Simulation summary

Ba<sub>2</sub>LaOsO<sub>6</sub> (space group R-3) | HSE06 | computed E<sub>g</sub>^dir: 2.29 eV | calculated density: 7.41 g cm⁻³ | formation energy ΔE<sub>cp</sub> relative to the most competing phases: -44 meV/atom
ZnTe containing 10^17.4 As atoms/cm³, grown at 1000 °C and anion richness 0.65 (0 = anion-poor, 1 = anion-rich) | VASP (PBEsol with hybrid band edges) | log₁₀(p/cm⁻³): 17.65 | compensating charge density (log10 of the value in cm⁻³): 14.26 | μ − μ<sub>sat</sub>: -0.692 eV
L12 TiZn<sub>3</sub> | r2SCAN | minimum optical phonon frequency ω<sub>min</sub> at the Γ point (imaginary modes negative): 146.8 cm⁻¹
NaCl-type RbI | PBE | CBM effective mass: 0.33 m_0 [experimental value: electron mass = 0.72 m_e (polaron mass, low temperature, cyclotron resonance)]